Computed values

Ta2RuCu (Cmmm) was studied in r2SCAN, where its density of states within about 0.2 eV of the Fermi energy equals 0.636 states/eV per atom, its ⟨v$_{F}$⟩ equals 5.047 10⁵ m/s, its Drude ħω_p (rms average over x, y and z) equals 5.760 eV and its (ρλ)_avg over directions equals 8.739 10⁻¹⁶ Ω m².
Mn3Pd3Pt2Ni2 (P4mm) was studied in TM (remark: doubtful), where its density of states within about 0.2 eV of the Fermi energy equals 0.970 states/eV per atom.
Ba$_{3}$Mg$_{3}$In$_{2}$Ga (P-62m, hexagonal) was studied in HSE06 (remark: doubtful), where its density of states within about 0.2 eV of the Fermi energy equals 0.846 states/eV per atom.
Within HSE06, CoPtNi4 (Pm) is found to have a density of states within about 0.2 eV of the Fermi energy of 0.214 states/eV per atom, a spin polarisation in the vicinity of the Fermi level of -1.27 % and a maximum local spin moment of 2.132 μ_B.